DFT results

Zr6Ti7B16 (R-3m) | r2SCAN meta-GGA | volumetric mass density: 5.42 g/cm3 | E_compound − E_competing phases: 37 meV atom⁻¹ | cohesive energy: 6.61 eV atom⁻¹ | D(E_F): 0.24 per eV per atom
K4PdP2S8 (P-1) | r2SCAN+rVV10 | volumetric mass density: 2.54 g/cm3 | E_compound − E_competing phases: -18 meV atom⁻¹ | cohesive energy: 3.65 eV atom⁻¹
LiIrH8 (I-4) | r2SCAN+D4 | volumetric mass density: 3.96 g/cm3 | E_compound − E_competing phases: 64 meV atom⁻¹
GaIr3Se5 (Pmn21) | r2SCAN+rVV10 | volumetric mass density: 10.35 g/cm3 | E_compound − E_competing phases: 20 meV atom⁻¹ | cohesive energy: 4.79 eV atom⁻¹
OsReCl6 (P-31m) | r2SCAN+rVV10 | volumetric mass density: 5.27 g/cm3 | E_compound − E_competing phases: 129 meV atom⁻¹ | cohesive energy: 3.70 eV atom⁻¹ | D(E_F): 0.28 per eV per atom
Ba2CuNbO6 (Fm-3m) | r2SCAN meta-GGA | volumetric mass density: 6.68 g/cm3 | cohesive energy: 5.68 eV atom⁻¹
BaMg2PbSn (P4/nmm) | r2SCAN+rVV10 | volumetric mass density: 5.72 g/cm3 | E_compound − E_competing phases: 6 meV atom⁻¹ | cohesive energy: 3.04 eV atom⁻¹ | D(E_F): 0.19 per eV per atom
Na3N (P4/nmm) | r2SCAN+rVV10 | volumetric mass density: 1.23 g/cm3 | E_compound − E_competing phases: 32 meV atom⁻¹ | cohesive energy: 2.09 eV atom⁻¹ | D(E_F): 0.49 per eV per atom
FeCoPt2 (P4/mmm) | r2SCAN+rVV10 | volumetric mass density: 15.55 g/cm3 | E_compound − E_competing phases: 53 meV atom⁻¹ | cohesive energy: 5.77 eV atom⁻¹ | D(E_F): 0.63 per eV per atom
Rb2Sn2S3 (I213) | r2SCAN+rVV10 | volumetric mass density: 3.41 g/cm3 | cohesive energy: 3.45 eV atom⁻¹
Lu3InS6 (Fdd2) | r2SCAN meta-GGA | volumetric mass density: 5.80 g/cm3 | E_compound − E_competing phases: 51 meV atom⁻¹ | cohesive energy: 5.20 eV atom⁻¹
KNa2CuO2 (I4mm) | DFT (PBE) | volumetric mass density: 2.84 g/cm3 | E_compound − E_competing phases: -4 meV atom⁻¹ | cohesive energy: 3.24 eV atom⁻¹